* Mg5Pd6Sb in Cmmm, orthorhombic: r²SCAN density of electronic states at ε_F 0.36 per eV per atom
* NiAuSe4 in P2/m, monoclinic: r²SCAN density of electronic states at ε_F 0.23 per eV per atom
* CsTe2O6 in Fd-3m: r²SCAN density of electronic states at ε_F 0.034 per eV per atom
* Zr2AuSb3 in P-4m2: r²SCAN density of electronic states at ε_F 0.49 per eV per atom
* ZrPdCuAl in F-43m, cubic: r²SCAN density of electronic states at ε_F 0.36 per eV per atom
* Y3Rh2Ga in P4/mmm, tetragonal: r²SCAN density of electronic states at ε_F 0.47 per eV per atom
* skutterudite RhP3: r²SCAN density of electronic states at ε_F 0.052 per eV per atom
* Ca2Pt3AgZn4 in P-4m2, tetragonal: r²SCAN density of electronic states at ε_F 0.34 per eV per atom
* La4IrCu3 in Pmm2: r²SCAN density of electronic states at ε_F 0.80 per eV per atom
* Ca8RhPd2 in Cm: r²SCAN density of electronic states at ε_F 0.54 per eV per atom
* CaPdZnAl in R3m: r²SCAN density of electronic states at ε_F 0.46 per eV per atom
* Sr2RhPtIn4 in Amm2: r²SCAN density of electronic states at ε_F 0.42 per eV per atom